| crystal | space group | functional | result |
|---|---|---|---|
| TiNb2Ga4 | I4/mmm, #139 | DFT (r2SCAN) | resistivity times mean free path along worst axis 43.8 ×10⁻¹⁶ Ω m² |
| Na2CaP2S6·8H2O | C2/c, #15 | r2SCAN+rVV10 | energy above hull 12 meV/atom; cohesive energy 3.69 eV/atom; density 1.90 g/cm³ |
| GdIr3B2 | P6/mmm, #191 | DFT (r2SCAN) | electrons per atom (filled shells, B 2p) 2.5; band centre from the Fermi level (filled shells, B 2p) -5.52 eV |
| LiPdPb | P63/mmc | DFT (r2SCAN) | absorption of a small sphere in water (400 to 700 nm) 27 μm²/μm³; absorption of a small sphere in water (700 to 1350 nm) 3.5 μm²/μm³ |